1. dysprosium gallium oxide (Dy3GaO6) [Cmc2_1]: HSE06, without spin-orbit coupling (remark: 4f levels left out) computed energy gap of the photodiode's absorbing layer 5.33 eV